Computed values

formula; symmetry; case; functional; remark; result; observed
Ga3 Rh2 Zr2; C2/m; -; DFT (r2SCAN); -; "energy above the convex hull 50 meV per atom; atomization energy per atom 5.19 eV/atom; N(EF) 0.47 per eV per atom; band-structure Sommerfeld coefficient γ_band 7.77 mJ/(mol K²); density 8.46 g/cm³"; -
As2 Pd5 Sn1; Immm; -; PBEsol+DMFT; -; Sommerfeld coefficient γ 8.024 mJ/(mol K²); -
C14 FeBe₂; -; -; DFT (r2SCAN); -; "energy above the convex hull 0.0 meV per atom; atomization energy per atom 4.32 eV/atom; N(EF) 0.27 per eV per atom; band-structure Sommerfeld coefficient γ_band 1.92 mJ/(mol K²); density 4.74 g/cm³"; Sommerfeld coefficient = 4.32 mJ/(mol K²), density = 4.632 g/cm³ (X-ray density)
antifluorite Mg₂Ge; -; -; DFT (r2SCAN); -; "vibrational entropy at 50 K 5.1 J/(mol K); vibrational entropy at 100 K 23.7 J/(mol K); vibrational entropy at 200 K 60.3 J/(mol K); vibrational entropy at 298 K 86.7 J/(mol K); vibrational entropy at 600 K 136.8 J/(mol K); vibrational entropy at 1000 K 174.6 J/(mol K)"; standard entropy = 20.67 cal/(mol K) (298 K)
Mo1 O11 P3 Si1; R3̄c; -; r2SCAN+U; -; "constant-volume heat capacity (Cv, 50 K) 34 J/(mol K); constant-volume heat capacity (Cv, 100 K) 91 J/(mol K); constant-volume heat capacity (Cv, 200 K) 182 J/(mol K); constant-volume heat capacity (Cv, 298 K) 243 J/(mol K); constant-volume heat capacity (Cv, 600 K) 334 J/(mol K); constant-volume heat capacity (Cv, 1000 K) 371 J/(mol K)"; -
La2Te; I4/mmm; -; r2SCAN+rVV10; -; "energy above the convex hull 0.0 meV per atom; atomization energy per atom 4.89 eV/atom; N(EF) 0.88 per eV per atom; band-structure Sommerfeld coefficient γ_band 6.21 mJ/(mol K²); density 7.07 g/cm³; energy of formation including the spin-orbit interaction -1.231 eV/atom"; -
C1 Ta1 Ti2; P6₃/mmc; at 5 GPa; PBEsol+DMFT; -; Sommerfeld coefficient γ 9.556 mJ/(mol K²); -
KBPO4F; Cc; -; DFT (r2SCAN); -; "vibrational entropy at 50 K 12.0 J/(mol K); vibrational entropy at 100 K 39.2 J/(mol K); vibrational entropy at 200 K 91.2 J/(mol K); vibrational entropy at 298 K 134.4 J/(mol K); vibrational entropy at 600 K 236.8 J/(mol K); vibrational entropy at 1000 K 328.0 J/(mol K)"; -
Al2 Fe3 Mn1; Cmmm; at 2 GPa; PBEsol+DMFT; -; Sommerfeld coefficient γ 71.64 mJ/(mol K²); -
Hf1 P4 Y2 Zr1; P2/m; -; DFT (r2SCAN); -; "energy above the convex hull 18 meV per atom; atomization energy per atom 5.90 eV/atom; N(EF) 0.38 per eV per atom; band-structure Sommerfeld coefficient γ_band 7.12 mJ/(mol K²); density 5.86 g/cm³; energy of formation including the spin-orbit interaction -1.668 eV/atom"; -
Pt1 Rh1 Si2 Zn4; P6̄m2; -; DFT (r2SCAN); -; "energy above the convex hull 32 meV per atom; atomization energy per atom 3.71 eV/atom; N(EF) 0.15 per eV per atom; band-structure Sommerfeld coefficient γ_band 2.80 mJ/(mol K²); density 8.68 g/cm³; energy of formation including the spin-orbit interaction -0.416 eV/atom"; -
Ba2 In1 P1 Pb1; P2₁/m; -; r2SCAN+rVV10; -; "energy above the convex hull 32 meV per atom; atomization energy per atom 3.63 eV/atom; N(EF) 0.03 per eV per atom; band-structure Sommerfeld coefficient γ_band 0.30 mJ/(mol K²); density 5.64 g/cm³; energy of formation including the spin-orbit interaction -0.896 eV/atom"; -
Ba3 Fe2 Nb1 O9; P3̄m1; -; r2SCAN+U; -; "constant-volume heat capacity (Cv, 50 K) 51 J/(mol K); constant-volume heat capacity (Cv, 100 K) 147 J/(mol K); constant-volume heat capacity (Cv, 200 K) 266 J/(mol K); constant-volume heat capacity (Cv, 298 K) 315 J/(mol K); constant-volume heat capacity (Cv, 600 K) 357 J/(mol K); constant-volume heat capacity (Cv, 1000 K) 368 J/(mol K)"; -
Ba2 Cu2 Sr1; P4/mbm; -; DFT (r2SCAN); -; "energy above the convex hull 96 meV per atom; atomization energy per atom 2.68 eV/atom; N(EF) 0.51 per eV per atom; band-structure Sommerfeld coefficient γ_band 6.05 mJ/(mol K²); density 4.58 g/cm³"; -
In3 Ir2 Ti1 Zr2; Amm2; -; DFT (r2SCAN); -; "energy above the convex hull 22 meV per atom; atomization energy per atom 5.36 eV/atom; N(EF) 0.28 per eV per atom; band-structure Sommerfeld coefficient γ_band 5.28 mJ/(mol K²); density 10.29 g/cm³; energy of formation including the spin-orbit interaction -0.670 eV/atom"; -
La6Ga2NO; Fm-3m; -; DFT (PBEsol); -; "lowest zone-center optical phonon frequency (negative if imaginary) 25.56 cm-1; αV/3 (300 K) 8.802 10⁻⁶/K; Grüneisen parameter at 300 K 1.211; Cp(300 K) 241.0 J/(mol K); entropy at 298.15 K 407.6 J/(mol K)"; -
Rb3Ag2HgF9; P-3m1; -; DFT (r2SCAN); -; "energy above the convex hull 13 meV per atom; atomization energy per atom 3.18 eV/atom; N(EF) 0.09 per eV per atom; band-structure Sommerfeld coefficient γ_band 3.3 mJ/(mol K²); density 5.42 g/cm³; energy of formation including the spin-orbit interaction -2.088 eV/atom"; -
La5 Mg4 Sc1; P4/mmm; -; DFT (r2SCAN); -; "energy above the convex hull 26 meV per atom; atomization energy per atom 3.13 eV/atom; N(EF) 0.99 per eV per atom; band-structure Sommerfeld coefficient γ_band 23.3 mJ/(mol K²); density 4.40 g/cm³"; -
Ba6IrAg2Au; P21/c; -; DFT (r2SCAN); -; "energy above the convex hull 19 meV per atom; atomization energy per atom 3.19 eV/atom; N(EF) 0.58 per eV per atom; band-structure Sommerfeld coefficient γ_band 13.6 mJ/(mol K²); density 5.75 g/cm³; energy of formation including the spin-orbit interaction -0.321 eV/atom"; -
Ir1 Ru5 V6; P2/m; -; DFT (r2SCAN); -; "energy above the convex hull 27 meV per atom; atomization energy per atom 5.91 eV/atom; N(EF) 0.45 per eV per atom; band-structure Sommerfeld coefficient γ_band 12.6 mJ/(mol K²); density 10.3 g/cm³; energy of formation including the spin-orbit interaction -0.355 eV/atom"; -
Ba2 In1 Te5 Y1; Cmc2₁; -; r2SCAN+rVV10; -; "constant-volume heat capacity (Cv, 50 K) 127.8 J/(mol K); constant-volume heat capacity (Cv, 100 K) 189.0 J/(mol K); constant-volume heat capacity (Cv, 200 K) 214.2 J/(mol K); constant-volume heat capacity (Cv, 298 K) 219.6 J/(mol K); constant-volume heat capacity (Cv, 600 K) 223.2 J/(mol K); constant-volume heat capacity (Cv, 1000 K) 224.1 J/(mol K)"; -
Ba3Sn2; P43212; -; DFT (r2SCAN); -; "vibrational entropy at 50 K 58.5 J/(mol K); vibrational entropy at 100 K 128.0 J/(mol K); vibrational entropy at 200 K 209.5 J/(mol K); vibrational entropy at 298 K 258.0 J/(mol K); vibrational entropy at 600 K 345.0 J/(mol K); vibrational entropy at 1000 K 408.5 J/(mol K)"; -
Ag2 Al1 Zn1; Imm2; -; DFT (r2SCAN); -; "energy above the convex hull 31 meV per atom; atomization energy per atom 2.72 eV/atom; N(EF) 0.18 per eV per atom; band-structure Sommerfeld coefficient γ_band 1.72 mJ/(mol K²); density 8.09 g/cm³"; -
Si₀.₅La₀.₃₃B₀.₁₇O₁.₇₅ glass; -; -; r2SCAN+rVV10; a learned potential made the glass; "vibrational entropy (300 K) 2.13 k_B per atom; vibrational zero-point energy 91.7 meV per atom"; -